A V_C center in 8H-silicon carbide (Wyckoff site 2b, x = 1/3, y = 2/3, z = 0.22) was studied in DD-RSH-CAM, where its trap level Et − Ev (2+/+) equals 1.86 eV, its trap depth Ec − Et (2+/+) equals 1.02 eV, its trap level Et − Ev (+/0) equals 1.99 eV and its trap depth Ec − Et (+/0) equals 0.90 eV.

Within r2SCAN+rVV10, C₄H₈I₂N₄Zn (space group P2₁/c) is found to have a Bader partial charge averaged over Zn sites of 1.03 e, a Bader partial charge averaged over C sites of 0.54 e, a Bader partial charge averaged over N sites of -0.85 e, a Bader partial charge averaged over H sites of 0.16 e and a Bader partial charge averaged over I sites of -0.56 e.

Within r2SCAN+rVV10, Sn(110) grown on ZrSiSe(001) is found to have an interface separation energy of 0.398 J m⁻², a d_min (film–substrate) of 2.96 Å and a contact potential across the interface of -0.313 eV.

Within HSE06 hybrid DFT, CsNa₂TaS₄ (100) (space group I4̄2m) (14.4 Å slab) is found to have a conduction band minimum below the vacuum level of 3.19 eV.

CrSe2 (space group P-3m1) was studied in r2SCAN+rVV10, where its E_form equals -0.65 eV/atom.

Within r2SCAN+U, CaNiP₂O₇ (space group P1̄) (T/K = 600) is found to have a κ_lat of 1.5 W/m-K, a monoisotopic lattice thermal conductivity of 1.5 W/m-K, a phonon thermal conductivity for a grain size of 100 nm of 1.5 W/m-K, a thermal diffusivity of the lattice of 0.49 mm²/s, a constant-volume heat capacity of 3.16 MJ/(m³ K) and a heat-capacity-weighted anharmonic linewidth-to-frequency ratio in percent of 6.5.

Within AM05, BaCdB₂O₅ (space group C2) is found to have a ⟨ε∞⟩ of 3.169 and a n∞ (orientational average) of 1.780.

Within r2SCAN+U, Li₃MnSbO₆ (space group C2) is found to have a main component Vzz of the EFG tensor at Mn of 1.27 ×10²¹ V/m², a η of the EFG at Mn of 0.12, a magnitude of the Mn quadrupole coupling constant of 10.1 MHz, a frequency of the uppermost Mn NQR line of 3.02 MHz, a main component Vzz of the EFG tensor at Sb of 6.69 ×10²¹ V/m² and a η of the EFG at Sb of 0.71.

Within r2SCAN+rVV10, HfPd₅ (space group Cmmm) is found to have an average volume per atom of 15.4 Å³/atom.

SrCdTi₂O₆ (space group C2/c) was studied in r2SCAN meta-GGA, where its E_form equals -2.91 eV/atom.

Ti2Ru (space group Cmcm) was studied in r2SCAN meta-GGA, where its electron occupation of the 3d subshell per titanium atom equals 2.9, its occupied Ti 3d band centre relative to EF equals -1.78 eV, its electron occupation of the 4d subshell per ruthenium atom equals 7.4 and its occupied Ru 4d band centre relative to EF equals -2.79 eV.

SrWO4 (space group I41/amd) (on the lattice of BaWO4) was studied in G0W0+BSE, where its electron–hole binding energy of the lowest direct excitonic state equals 2.395 eV, its lowest optically allowed excitonic transition energy equals 5.046 eV and its n at 589 nm including e–h interaction equals 1.732. As measured, unstrained SrWO4 (I41/a) has a refractive index of 1.8618 (at 589 nm, in the basal plane).

Within r2SCAN meta-GGA, Ca₈Ga₂Ge (space group C2/m) is found to have an average volume per atom of 30.5 Å³/atom.

The (001) surface of Mg2C3 (space group Pnnm) (7.4 Å film) was studied in DFT (PBEsol), where its conduction band minimum below the vacuum level equals 2.65 eV.

HfFeC (space group P6̄2m) was studied in r2SCAN meta-GGA, where its electron occupation of the 5d subshell per hafnium atom equals 3.1, its occupied Hf 5d band centre relative to EF equals -3.59 eV, its electron occupation of the 3d subshell per iron atom equals 6.8, its occupied Fe 3d band centre relative to EF equals -2.23 eV, its electron occupation of the 2p subshell per carbon atom equals 3.4 and its occupied C 2p band centre relative to EF equals -4.30 eV.

Within HSE06 hybrid DFT, Cu₂(CH₄N₂S)(CN)₂ (space group P2₁) is found to have a calculated smallest direct gap of 3.48 eV and a calculated electronic band gap Eg with SOC included of 3.18 eV.